Calculated properties

Q: What does PBEsol+DMFT at 600 K give for triple perovskite Ba3CoNb2O9?
A: The share of the density of states projected onto magnetic ions at the poorer edge of that gap is 5 %.

Task: estimate the HSE result for anti-Ruddlesden–Popper Ba4As2O [I4/mmm].
Answer: computed minimum direct energy gap 1.24 eV

Q: What does r²SCAN give for Hf9Re4Fe [P63/mmc]?
A: The volumetric mass density is 15.00 g/cm³, the E_compound − E_competing phases is -26 meV/atom, the cohesive energy per atom is 6.86 eV atom⁻¹ and the DOS at the Fermi level is 0.70 per eV per atom.

Q: What does r²SCAN+rVV10 give for Zr5Sn2N3 [R-3m]?
A: The atomic volume is 16 Å^3/atom.

Task: estimate the r²SCAN result for Rh2ZnB2 [I4/mmm].
Answer: volumetric mass density 8.95 g/cm³, E_compound − E_competing phases 36 meV/atom, cohesive energy per atom 5.31 eV atom⁻¹ and DOS at the Fermi level 0.23 per eV per atom

Q: What does DFT-LDA give for Nb2AlB3 [P6/mmm]?
A: The E_f is -0.3 eV atom⁻¹.

Q: What does r²SCAN+rVV10 give for SrPd2Bi2 [P4/nmm]?
A: The volumetric mass density is 9.48 g/cm³, the E_compound − E_competing phases is 6 meV/atom, the cohesive energy per atom is 3.82 eV atom⁻¹ and the DOS at the Fermi level is 0.45 per eV per atom.

Q: What does GGA-PBEsol give for a neutral oxygen self-interstitial (O_i) in ScPb2TaO6 [Amm2] (supercell of 30 atoms)?
A: The maximum displacement of a host atom from its unrelaxed position is 0.743 Å.

Task: estimate the r²SCAN result for Fe5Si3 [Cmcm].
Answer: maximum magnetic moment on an individual atom 2.45 μ_B, μ_0M_s 0.00 T, absolute DOS spin polarization at EF 0.0 % and magnetic energy difference ΔE = E_other − EFM (lowest-energy other order) -8.8 meV per magnetic atom
In the lab, Fe5Si3 (Mn5Si3 type, P63/mcm) shows an ordered moment of 1.55 μB (for Fe, other of two inequivalent Fe sites). In the lab, Fe5Si3 (P63/mcm) shows a saturation magnetisation of 0.75 T.

Q: What does r²SCAN+rVV10 give for FrCsPdBr4 [Aea2]?
A: The volumetric mass density is 5.09 g/cm³ and the E_compound − E_competing phases is -1 meV/atom.

Task: estimate the r²SCAN result for BSO4F [Cc].
Answer: magnetic moment per atom 0.0 μB per atom

Task: estimate the r²SCAN+rVV10 result for USb2O6 [P-3m1].
Answer: volumetric mass density 8.11 g/cm³ and cohesive energy per atom 5.30 eV atom⁻¹

Q: What does r²SCAN give for ErYbMg2 [P4/mmm]?
A: The volumetric mass density is 5.90 g/cm³ and the DOS at the Fermi level is 1.17 per eV per atom.

Q: What does GGA-PBEsol give for AuInO2 [R-3m]?
A: The density of states within about 0.2 eV of the Fermi energy is 0.174 states/eV per atom, the average electron speed at the Fermi level is 1.903 10⁵ m/s, the isotropic shear modulus μ (Hill approximation) is 34.13 GPa, the Young's modulus (Voigt–Reuss–Hill average) is 94.47 GPa, the second-order elastic constant C11 is 172.3 GPa and the second-order elastic constant C12 is 81.71 GPa.

Task: estimate the HSE result for Y2O2(CN2) [P63/mmc].
Answer: computed bandgap energy 5.2 eV

Task: estimate the GGA-PBEsol result for BAlN2 [R-3m].
Answer: electron effective mass 0.44 m_0